Formula  Method  Remark  Unrelaxed work of separation W_sep [J/m^2]  Interfacial spacing [Å]  Contact work function [eV]  Vacuum level with the sheet relative to that without it [eV]
1L SnS/Ni(110)  r2SCAN+rVV10  the sheet didn't stay whole  3.004  1.405  4.393  -0.528